- BCaN$_3$Sr$_2$ (P4/mmm, no. 123): PET-OMat-S (machine-learned potential) volume of the unit cell 117.5 Å³, number of formula units Z 1
- Al$_4$InN$_{10}$Sc$_4$Y (P$\bar{1}$, no. 2): PET-OMAD-S (machine-learned potential) volume of the unit cell 210.4 Å³, number of formula units Z 1
- orthorhombic MgN$_2$Si (Pna2$_1$, no. 33): HSE06 volume of the conventional unit cell (16 atoms) 169.1 Å³, volume per atom 10.57 Å³
- HfNi$_3$Pt$_3$Zn$_3$Zr$_2$ (Imm2, no. 44): PBEsol unit cell volume 359.6 Å³, number of atoms in the cell 24
- half-Heusler HoNiSb: r2SCAN cell volume V (Z = 4) 253.9 Å³
- Mo$_2$V$_7$ (C2/m, no. 12): PET-MAD-S 1.6 (machine-learned potential) unit cell volume (18 atoms) 251.5 Å³
- AgO$_3$Ta (R$\bar{3}$c, no. 167): r2SCAN+D3(BJ)-ATM unit cell volume (hexagonal axes, Z = 6) 361.3 Å³
- HfPbSi2N4O2 (P1): SevenNet-l3i5+D3(BJ) (machine-learned potential) unit-cell volume 142.3 Å³, number of atoms in the cell 10
- I$_4$N$_2$O$_4$Sc$_2$Zr$_3$ (P$\bar{3}$m1, no. 164): r2SCAN+rVV10 conventional cell volume 280.1 Å³, number of atoms in the cell 15
- C$_2$CoSc (Amm2, no. 38): WC cell volume V 82.09 Å³, number of formula units Z 2
- Al$_5$Pt$_2$Ti (P2/m, no. 10): r2SCAN+rVV10 volume of the conventional unit cell 119.8 Å³, number of atoms in the cell 8
- GeMgO$_3$ (P4mm, no. 99): MACE-MPA-0+D3(BJ) (machine-learned potential) cell volume V 56.23 Å³, number of formula units Z 1
- HfN$_5$Nb$_2$Zr$_2$ (Cm, no. 8): PBEsol unit-cell volume (20 atoms) 224.1 Å³
- MoN (P63/mmc): PET-OMat-S (machine-learned potential) unit-cell volume (Z = 4) 80.72 Å³
- LiCo2Ge (Fm-3m): r2SCAN volume of the conventional unit cell (16 atoms) 172.3 Å³, volume per atom 10.77 Å³
- AlMo$_4$Nb$_8$Ta$_3$ (Pm$\bar{3}$m, no. 221): r2SCAN cell volume 275.8 Å³, number of formula units Z 1
- Ba3Lu2O6 (I4/mmm): r2SCAN cell volume (22 atoms) 395.6 Å³
- B1 SSr: PET-OMAD-S (machine-learned potential) unit-cell volume 212.7 Å³, number of atoms in the cell 8, volume per atom 26.59 Å³
- CdHgZn2Se4 (P-42m): r2SCAN+D3(BJ)+SOC unit cell volume 202.2 Å³, number of atoms in the cell 8
- O$_2$Si (I4$_1$/amd, no. 141): LDA unit cell volume (12 atoms) 101.2 Å³, volume per atom 8.431 Å³
- FeO$_6$SnSr$_2$ (P4/mmm, no. 123): PBEsol unit cell volume 122.7 Å³, number of formula units Z 1, volume per atom 12.27 Å³
- Br$_6$CdPbTl$_2$ (R3, no. 146): PBEsol unit cell volume (hexagonal axes, 30 atoms) 1028 Å³, volume per atom 34.27 Å³
- CuF$_6$GaRb (C2, no. 5): r2SCAN+U cell volume (18 atoms) 290.9 Å³
- CaO$_{12}$Sr$_3$Zr$_4$ (P$\bar{4}$2m, no. 111): SevenNet-l3i5 (machine-learned potential) volume of the unit cell 284.0 Å³, number of atoms in the cell 20